Calculated properties

VCrMn2 [P4/mmm] by r2SCAN -> site moments (V) -2.09 μB, site moments (Cr) -2.97 μB, site moments (Mn) 3.32 μB
Li2EuSiO4 [P3_121] by r2SCAN -> site moments (Eu) 6.77 μB
Na2CrVSe4 [P2/m] by r2SCAN -> site moments (Cr) 2.99 μB, site moments (V) 1.88 μB
perovskite MnVO3 [Pnma] by r2SCAN -> site moments (Mn) 4.01 μB, site moments (V) 1.01 μB
Ba3AuGa [C2/m] by r2SCAN -> site moments (Au) -0.03 μB
SrCu(SeO4)2 [P-1] by r2SCAN+U -> site moments (Cu) 0.77 μB
Ti6MnGe2 [P-62m] by r2SCAN -> site moments (Mn) 1.89 μB
NbFeNi4 [F-43m] by r2SCAN -> site moments (Nb) -0.43 μB, site moments (Fe) 3.04 μB, site moments (Ni) 0.36 μB
Tl2HgNpBr8 [P2/m] by r2SCAN+U -> site moments (Np) 3.00 μB
NiPdPt2 [P4/mmm] by r2SCAN -> site moments (Ni) 1.11 μB, site moments (Pd) 0.28 μB, site moments (Pt) 0.39 μB
GdMnSi [P4/nmm] by r2SCAN -> site moments (Gd) 7.30 μB, site moments (Si) -0.06 μB
MnCo3B4 [Pm] by r2SCAN -> site moments (Mn) 2.19 μB
KTcF6 [P312] by r2SCAN -> site moments (Tc) 1.10 μB, site moments (F) 0.05 μB
CuMnGeS4 [Imma] by r2SCAN -> site moments (Cu) -0.08 μB, site moments (Mn) 3.54 μB
Co6NiPd [C2/m] by r2SCAN -> site moments (Ni) 0.71 μB, site moments (Pd) 0.28 μB
Ca2NiRh [R3m] by r2SCAN+rVV10 -> site moments (Ni) 0.20 μB, site moments (Rh) 0.11 μB
PuNi [Cmcm] by r2SCAN -> site moments (Pu) 4.84 μB, site moments (Ni) -0.18 μB
MgNbTeO6 [P-31c] by r2SCAN -> site moments (Nb) 0.16 μB, site moments (Te) 0.11 μB, site moments (O) 0.07 μB
Ca3EuV4O12 [Pm] by r2SCAN+U -> site moments (Eu) 6.27 μB
CoMnCr2O6 [R3] by r2SCAN+U -> site moments (Co) -2.53 μB, site moments (Mn) 2.75 μB
ZrVO4 [I4_1/a] by r2SCAN+U -> site moments (V) 0.76 μB
MgRhPd6 [P4/mmm] by r2SCAN -> site moments (Rh) 1.15 μB
Ra4GdMn3O12 [R-3m] by r2SCAN+U -> site moments (Gd) 6.79 μB
Ca4Ce3PuN8 [R-3m] by r2SCAN -> site moments (Ce) 0.05 μB, site moments (Pu) 3.62 μB
PuBr2 [P-3m1] by r2SCAN+rVV10 -> site moments (Pu) 5.24 μB
C12H16CuN4O4 [P2_1/c] by r2SCAN+rVV10 -> site moments (Cu) 0.69 μB
BaZnFe6O11 [R-3m] by r2SCAN+U -> site moments (Zn) 0.03 μB
Sr2GaTiO6 [Fm-3m] by r2SCAN -> site moments (Ti) -0.04 μB, site moments (O) 0.17 μB
Co5Al2GeB2 [P4/mbm] by r2SCAN -> site moments (B) -0.03 μB
ScFe3B2 [P6/mmm] by r2SCAN -> site moments (Sc) -0.40 μB, site moments (Fe) 1.89 μB, site moments (B) -0.14 μB
Li3EuMnN3 [R-3] by r2SCAN -> site moments (Eu) 6.57 μB, site moments (N) -0.04 μB
Gd3Al2 [P4_2/mnm] by r2SCAN -> site moments (Al) -0.05 μB